DFT results

Crystal & Functional & Remark & Threshold voltage shift ΔV$_{th}$ [V] & Added thickness [Å] & ΔE per cation vs. crystalline oxide [eV] \\
\hline
amorphous SiO$_{2}$/largely crystalline HfO$_{2}$ stack with an Ge–Ho oxide layer, 50% Ge and 50% Ho & r2SCAN meta-GGA & a learned potential made the glass & -0.225 & 2.601 & 0.129 \\